First-principles data

* In2AlP2Sb [Imm2]: GGA-PBE cell volume V 329.4 Å³, number of atoms in the cell 12
* Y2ScZn [P4mm]: r²SCAN cell volume V (Z = 1) 103.5 Å³
* PbSn3O8 [Immm]: r²SCAN cell volume V 301.9 Å³, number of atoms in the cell 24
* In4AlGaPAs5 [#8]: GGA-PBE cell volume V 652.0 Å³, number of formula units Z 2
* Cd2SiAs4 [#82]: r²SCAN cell volume V 338.7 Å³, number of atoms in the cell 14
* zincblende lead(II) selenide: LDA cell volume V (8 atoms) 296.1 Å³
* A15 Mo3Ge [Pm-3n]: LDA cell volume V (8 atoms) 116.5 Å³
* WC-type TaC [P-6m2]: r²SCAN cell volume V (Z = 1) 23.12 Å³
* cubic perovskite barium titanium oxide: r²SCAN cell volume V (5 atoms) 64.39 Å³
* Sc2Cr3O12 (scandium chromate) [#148]: r2SCAN+rVV10 cell volume V (hexagonal axes, 102 atoms) 1656 Å³
* Ag3AuSn [#8]: r²SCAN cell volume V (10 atoms) 185.2 Å³, volume per atom 18.52 Å³
* Sc3Zr3MnSb2 [#189]: PET-OMat-S (machine-learned potential) cell volume V (9 atoms) 197.6 Å³
* C12H12N2O4 [#2]: r2SCAN+rVV10 cell volume V 537.6 Å³, number of atoms in the cell 60, volume per atom 8.960 Å³
* PrZn3MnN4 [C2/m]: r²SCAN cell volume V (Z = 4) 446.8 Å³
* Ti4C3N [#65]: GGA-PBEsol cell volume V (16 atoms) 155.7 Å³
* Zr2NbSi2 [#65]: r²SCAN cell volume V 352.2 Å³, number of atoms in the cell 20